DFT results

With DFT (LDA), we obtain for CoHf2Pd (Amm2) (remark: doubtful: it includes the strain energy of another functional's geometry) an E_f of -0.5 eV per atom. With MS1, we obtain for O3Sr (Aea2) an E_f of -1.6 eV per atom. With DFT-r2SCAN, we obtain for DyPd2Ga (Pnma) an E_f of -0.9 eV per atom. With DFT-r2SCAN, we obtain for MgO12Ru2Sr6 (C2/m) an E_f of -2.5 eV per atom. Calculations on AsCaFMg (P4/nmm) with DFT-r2SCAN yield an E_f of -2.2 eV per atom. Calculations on GeLiMgPt (F-43m) with DFT-r2SCAN yield an E_f of -0.7 eV per atom. Calculations on Ba2ZnAsBi (Cmc21) with WC (remark: doubtful: it includes the strain energy of another functional's geometry) yield an E_f of -0.9 eV per atom. Calculations on BrCd3I2P (Pm) with DFT-HSE06 yield an E_f of -0.7 eV per atom. Calculations on Nb4Al2C (Fd-3m) with DFT-r2SCAN yield an E_f of -0.4 eV per atom. With DFT-r2SCAN, we obtain for AlF6LiZn (P-31c) an E_f of -3.3 eV per atom. With r²SCAN+rVV10, we obtain for Cs2F10K2Mg3 (Cmce) an E_f of -3.5 eV per atom. With SCAN, we obtain for Cu2S2Sc2SeTe (Cm) (remark: doubtful: it includes the strain energy of another functional's geometry) an E_f of -1.3 eV per atom.